Computed values

HSE06+SOC run on CsNa2BO3 (Pmmn), holes finished: Seebeck coefficient at 600 K (doping 1e+18 per cm³) = 805 μV/K, Seebeck coefficient at 600 K (doping 1e+19 per cm³) = 606 μV/K, Seebeck coefficient at 600 K (doping 1e+20 per cm³) = 408 μV/K, Seebeck coefficient at 600 K (doping 1e+21 per cm³) = 211 μV/K
r2SCAN run on Nb2Rh2GaSb (I-42d) finished: shear modulus = 71.5 GPa, Young's modulus = 189 GPa, Poisson ratio = 0.32, density = 8.68 g/cm³, hydrostatic bulk modulus = 175 GPa, universal anisotropy index = 0.10